Crystal, Symmetry, Case, Method, Remark, Result
CuGaOS, P21/c, electrons, HSE06 with spin–orbit coupling, -, 600 K Seebeck coefficient when doped to 1e+18 carriers per cubic centimeter -399 μV K⁻¹; 600 K Seebeck coefficient when doped to 1e+19 carriers per cubic centimeter -209 μV K⁻¹; 600 K Seebeck coefficient when doped to 1e+20 carriers per cubic centimeter -71 μV K⁻¹
orthorhombic PdRhTe3, "Cmc2_1, no. 36", -, DFT-r2SCAN, "metallic, and in good metals electrons carry most of the heat", K/μ 2.80; longitudinal speed of sound 4.17 km s⁻¹; transverse sound velocity 2.05 km s⁻¹; Debye velocity 2.30 km s⁻¹; characteristic Debye temperature Θ 240 K; amorphous limit of the lattice thermal conductivity 0.56 W/(m·K)
CsC4, R-3m, -, r2SCAN+rVV10, -, volume per atom 22.6 Å³ per atom
Mg3InN, Pm-3m, -, DFT-r2SCAN, -, real relative permittivity (n² − k²) at 633 nm -11; imaginary permittivity ε″ at 633 nm 10